Computed values

Compound  Symmetry  Theory  Result
V3BiPb3O12  Cc  DFT (LDA)  cell volume 1180 Å³; number of atoms in the cell 76; volume per atom 15.53 Å³
Hg3SSe2  P3m1  PET-OMAD-S (machine-learned potential)  cell volume (12 atoms) 331.4 Å³
Ti2InC  R3m  DFT (LDA)  cell volume (hexagonal axes) 172.3 Å³; number of atoms in the cell 12
Cs2SnSe3  C2/m  DFT-PBEsol  cell volume (Z = 4) 943.0 Å³
NiCaN  P42/mmc  DFT (LDA)  cell volume (Z = 2) 83.61 Å³
Lu2Ba3O6  I4/mmm  DFT-r2SCAN  cell volume 395.8 Å³; number of formula units Z 2
Ni4Co3Y12  R3  DFT-r2SCAN  cell volume (hexagonal axes, 57 atoms) 1343 Å³
AlCuRu2  Pmmm  DFT-PBEsol  cell volume 51.41 Å³; number of atoms in the cell 4
AlHf2Si2  Pbam  DFT-r2SCAN  cell volume 166.9 Å³; number of atoms in the cell 10
CdPb4STe4  R3m  DFT-r2SCAN  cell volume (hexagonal axes) 950.0 Å³; number of atoms in the cell 30
YAg2Sn  Fm-3m  LAK  cell volume 363.9 Å³; number of atoms in the cell 16; volume per atom 22.75 Å³
GaMnLa2O6  P21/c  r²SCAN+U+rVV10  cell volume (20 atoms) 237.8 Å³
HfBa2GeO6  P4/mmm  vdW-DF-C09  cell volume (10 atoms) 132.4 Å³
PbNi3  Pm-3m  DFT (LDA)  cell volume (Z = 1) 50.89 Å³
PtPdTiZrSi2  I212121  Hartree-Fock  cell volume 439.9 Å³; number of formula units Z 4
InScN2  P4/nmm  DFT-PBEsol  cell volume (8 atoms) 95.23 Å³; volume per atom 11.90 Å³
Sn3Pt2  P63/mmc  DFT-r2SCAN  cell volume 215.9 Å³; number of formula units Z 2
Pt4SSe4Te3  Cm  r²SCAN+D3(BJ)  cell volume 531.7 Å³; number of formula units Z 2; volume per atom 22.15 Å³
Bi2PtKRb  Cmcm  r²SCAN+rVV10  cell volume (20 atoms) 691.0 Å³
Ni3Ta3SiB2  P-62m  DFT-r2SCAN  cell volume (Z = 1) 105.3 Å³
L10 IrTa  -  DFT-PBEsol  cell volume (2 atoms) 31.22 Å³
CuAuPtSc  Pmmm  DFT-PBEsol  cell volume (4 atoms) 62.20 Å³; volume per atom 15.55 Å³
CuAu-ordered GaInSb2  P-4m2  DFT-PBEsol  cell volume 126.2 Å³; number of formula units Z 1
MnP-type NiSi  Pnma  B3LYP  cell volume 98.80 Å³; number of atoms in the cell 8